Computed values

When electrons in AgP₁₅ (space group P1̄) is calculated with r2SCAN with spin–orbit coupling (remark: The undoped crystal's own electrons and holes change the coefficient by 10 μV/K or more up to 10¹⁸ per cm³ at 900 K, and the second set's often at heavier doping and lower temperature too. Those values hang on the gap, and on giving electrons and holes the same relaxation time. r2SCAN usually makes a gap too narrow. HSE06 gives these bands a gap of 1.64 eV), the maximum power factor divided by relaxation time at 300 K is 8.4 ×10¹⁰ W/(m K² s), the maximum power factor divided by relaxation time at 600 K is 19 ×10¹⁰ W/(m K² s) and the maximum power factor divided by relaxation time at 900 K is 26 ×10¹⁰ W/(m K² s).

We ran HSE06 with spin–orbit coupling on electrons in OsTe2 (space group Pnnm) and found that its maximum power factor divided by relaxation time at 300 K is 5.3 ×10¹⁰ W/(m K² s), its maximum power factor divided by relaxation time at 600 K is 22 ×10¹⁰ W/(m K² s) and its maximum power factor divided by relaxation time at 900 K is 44 ×10¹⁰ W/(m K² s).

When electrons in CdCu₂GeSe₃S (space group Cm) is calculated with r2SCAN with spin–orbit coupling (remark: The undoped crystal's own electrons and holes change the coefficient by 10 μV/K or more up to 10¹⁸ per cm³ at 600 K and up to 10¹⁹ at 900 K, and the second set's often at heavier doping and lower temperature too. Those values hang on the gap, and on giving electrons and holes the same relaxation time. r2SCAN usually makes a gap too narrow. HSE06 gives these bands a gap of 0.97 eV), the maximum power factor divided by relaxation time at 300 K is 2.4 ×10¹⁰ W/(m K² s), the maximum power factor divided by relaxation time at 600 K is 8.7 ×10¹⁰ W/(m K² s) and the maximum power factor divided by relaxation time at 900 K is 17 ×10¹⁰ W/(m K² s).

When electrons in La3Au3Sb4 (space group I-43d) is calculated with HSE06 with spin–orbit coupling, the largest ratio of power factor to scattering time at 300 K with a thermopower of at least 100 μV/K in magnitude is 4.4 ×10¹⁰ W/(m K² s).

When electrons in ordered Ge₀.₂₅Si₀.₇₅O₂ (space group P3₂21) is calculated with HSE06 with spin–orbit coupling, the maximum power factor divided by relaxation time at 300 K is 3.0 ×10¹⁰ W/(m K² s), the maximum power factor divided by relaxation time at 600 K is 8.3 ×10¹⁰ W/(m K² s) and the maximum power factor divided by relaxation time at 900 K is 14 ×10¹⁰ W/(m K² s).

We ran r2SCAN with spin–orbit coupling on electrons in AgPN2 (space group I-42d) and found that its maximum power factor divided by relaxation time at 300 K is 2.8 ×10¹⁰ W/(m K² s), its maximum power factor divided by relaxation time at 600 K is 7.8 ×10¹⁰ W/(m K² s) and its maximum power factor divided by relaxation time at 900 K is 14 ×10¹⁰ W/(m K² s).

When electrons in ordered Sr₀.₅Ca₀.₅O₂ (space group C2) is calculated with r2SCAN with spin–orbit coupling, the maximum power factor divided by relaxation time at 300 K is 13 ×10¹⁰ W/(m K² s), the maximum power factor divided by relaxation time at 600 K is 32 ×10¹⁰ W/(m K² s) and the maximum power factor divided by relaxation time at 900 K is 48 ×10¹⁰ W/(m K² s).

We ran HSE06 with spin–orbit coupling on electrons in SiP (space group R-3m) and found that its maximum power factor divided by relaxation time at 300 K is 30 ×10¹⁰ W/(m K² s), its maximum power factor divided by relaxation time at 600 K is 93 ×10¹⁰ W/(m K² s) and its maximum power factor divided by relaxation time at 900 K is 160 ×10¹⁰ W/(m K² s).

When holes in Y₄C₃ (space group I4̄3d) is calculated with HSE06 with spin–orbit coupling, the maximum power factor divided by relaxation time at 300 K is 7.3 ×10¹⁰ W/(m K² s), the maximum power factor divided by relaxation time at 600 K is 19 ×10¹⁰ W/(m K² s) and the maximum power factor divided by relaxation time at 900 K is 33 ×10¹⁰ W/(m K² s).

We ran HSE06 with spin–orbit coupling on holes in Ag₂TeSe₂S (space group Cc) and found that its maximum power factor divided by relaxation time at 300 K is 11 ×10¹⁰ W/(m K² s), its maximum power factor divided by relaxation time at 600 K is 28 ×10¹⁰ W/(m K² s) and its maximum power factor divided by relaxation time at 900 K is 41 ×10¹⁰ W/(m K² s).

We ran r2SCAN with spin–orbit coupling on holes in Ba2Ca2BiSbS (space group I4mm) (remark: The undoped crystal's own electrons and holes change the coefficient by 10 μV/K or more up to 10¹⁸ per cm³ at 600 K and up to 10¹⁹ at 900 K, and the second set's often at heavier doping and lower temperature too. Those values hang on the gap, and on giving electrons and holes the same relaxation time. r2SCAN usually makes a gap too narrow. HSE06 gives these bands a gap of 0.56 eV) and found that its maximum power factor divided by relaxation time at 300 K is 4.8 ×10¹⁰ W/(m K² s), its maximum power factor divided by relaxation time at 600 K is 11 ×10¹⁰ W/(m K² s) and its maximum power factor divided by relaxation time at 900 K is 16 ×10¹⁰ W/(m K² s).

We ran r2SCAN with spin–orbit coupling on holes in Ga₄CdSb₄S (space group R3m) (remark: The undoped crystal's own electrons and holes change the coefficient by 10 μV/K or more up to 10¹⁸ per cm³ at 600 K and up to 10¹⁹ at 900 K, and the second set's often at heavier doping and lower temperature too. Those values, of which some even have their sign reversed, hang on the gap, and on giving electrons and holes the same relaxation time. r2SCAN usually makes a gap too narrow. HSE06 gives these bands a gap of 0.55 eV) and found that its maximum power factor divided by relaxation time at 300 K is 3.2 ×10¹⁰ W/(m K² s), its maximum power factor divided by relaxation time at 600 K is 9.0 ×10¹⁰ W/(m K² s) and its maximum power factor divided by relaxation time at 900 K is 16 ×10¹⁰ W/(m K² s).

We ran HSE06 with spin–orbit coupling on electrons in AgInP2Se6 (space group P-31c) and found that its maximum power factor divided by relaxation time at 300 K is 1.9 ×10¹⁰ W/(m K² s), its maximum power factor divided by relaxation time at 600 K is 6.2 ×10¹⁰ W/(m K² s) and its maximum power factor divided by relaxation time at 900 K is 12 ×10¹⁰ W/(m K² s).

When electrons in Sn₂SrBa₃O₆ (space group P3̄m1) is calculated with HSE06 with spin–orbit coupling, the maximum power factor divided by relaxation time at 300 K is 9.2 ×10¹⁰ W/(m K² s), the maximum power factor divided by relaxation time at 600 K is 31 ×10¹⁰ W/(m K² s) and the maximum power factor divided by relaxation time at 900 K is 51 ×10¹⁰ W/(m K² s).